Computed values

* La2Au (space group No. 71): BLYP unit-cell volume 213.6 Å³, number of formula units Z 2
* RbV2OTe2 (space group No. 123): r2SCAN+rVV10 unit-cell volume (6 atoms) 139.1 Å³
* La7InAl7HfO24 (space group No. 8): r2SCANh unit-cell volume 893.6 Å³, number of atoms in the cell 80
* Pb5S4Se (space group No. 166): DFT (PBE) unit-cell volume (hexagonal axes) 828.2 Å³, number of formula units Z 3, volume per atom 27.61 Å³
* Ti2TcZn (space group No. 225): r2SCAN meta-GGA unit-cell volume 240.2 Å³, number of formula units Z 4
* Y2AuGa (space group No. 11): r2SCAN meta-GGA unit-cell volume (Z = 2) 191.6 Å³
* CaLaMnNbO6 (space group No. 4): r2SCAN+U unit-cell volume (20 atoms) 256.4 Å³, volume per atom 12.82 Å³
* RuNi2Pt2Pd (space group No. 119): DFT (PBEsol) unit-cell volume 316.5 Å³, number of formula units Z 4, volume per atom 13.19 Å³
* Al5N3As2 (space group No. 8): r2SCAN meta-GGA unit-cell volume (Z = 2) 287.4 Å³
* La4Ga3Si (space group Pmm2): r2SCAN meta-GGA unit-cell volume 220.6 Å³, number of formula units Z 1, volume per atom 27.57 Å³
* Co3Ni2Si10 (space group No. 139): DFT (PBE) unit-cell volume 388.4 Å³, number of formula units Z 2
* PbZnSSe (space group P63mc): DFT (PBEsol) unit-cell volume (Z = 2) 221.3 Å³
* Na5ReO6 (space group No. 12): SevenNet-0 (machine-learned potential) unit-cell volume 299.5 Å³, number of formula units Z 2
* Ti5HgB8 (space group P-6m2): r2SCAN meta-GGA unit-cell volume (14 atoms) 139.9 Å³, volume per atom 9.990 Å³
* rock-salt NaCl (space group Fm-3m): DFT-LDA unit-cell volume (Z = 4) 166.0 Å³
* ScCuBe4 (space group No. 180): r2SCAN meta-GGA unit-cell volume (Z = 3) 198.4 Å³
* FeSb2 (space group No. 58): DFT (PBE) unit-cell volume (6 atoms) 123.7 Å³
* ordered Mg0.5Zn0.5Se (space group No. 122): SCAN+rVV10 unit-cell volume (16 atoms) 385.4 Å³
* PdIrAl4 (space group No. 123): PET-OMat-S (machine-learned potential) unit-cell volume 105.1 Å³, number of formula units Z 1
* TaMoN2 (space group No. 156): PET-OMat-S (machine-learned potential) unit-cell volume 50.28 Å³, number of atoms in the cell 4, volume per atom 12.57 Å³
* SnCdTe2 (space group No. 166): PET-OMat-S (machine-learned potential) unit-cell volume (hexagonal axes) 368.9 Å³, number of formula units Z 3
* Al6BAs7 (space group No. 160): PET-MAD-S 1.6 (machine-learned potential) unit-cell volume (hexagonal axes, 42 atoms) 908.9 Å³
* IrNi6Au (space group No. 123): DFT (PBEsol) unit-cell volume 93.68 Å³, number of atoms in the cell 8
* Lu3SnC (space group No. 221): r2SCAN meta-GGA unit-cell volume (5 atoms) 106.4 Å³